| crystal | space group | system | theory | remark | result |
|---|---|---|---|---|---|
| orthorhombic Ag2CdGeS4 | Pna2_1 | - | HSE06 | - | electronic dielectric constant 5.70; refraction index 2.39; refractive index anisotropy (Δn) 0.046; reflectivity below the band gap 0.168; electronic polarizability αe 26.9 Å³ per formula unit |
| amorphous Al2O3-HfO2 (molar ratio 52.7:47.3) | - | - | r2SCAN+rVV10 | a learned potential made the glass | mass density (ρ) 5.582 g/cm3; Young's modulus 157.352 GPa; average cation coordination number 5.150; mean bond distance 1.924 Å; formation energy E_f -3.387 eV per atom |
| hexagonal Mg2Sn3O8 | P6_3mc | at 300 K | r2SCAN | - | a-axis κph within one 100 nm crystallite 7.6 W/(m·K); κL ∥ b (within one 100 nm grain) 7.6 W/(m·K); lattice thermal conductivity κL of an individual 100 nm crystallite along the c axis 3.4 W/(m·K) |
| P6_3/mmc AuSn(10-10) on top of P2_1/c As2S3(010) | - | - | r2SCAN+rVV10 | - | shortest nearest-neighbour distance across the interface 3.13 Å; interface dipole potential -0.05 eV |